First-principles data

tetragonal UBiTe in P4/nmm, No. 129 by DFT-r2SCAN -> unit cell volume 187.1 Å³, number of atoms in the cell 6
Cs2AgCoCl6 in Fm-3m by r2SCAN+rVV10 -> unit cell volume (40 atoms) 989.6 Å³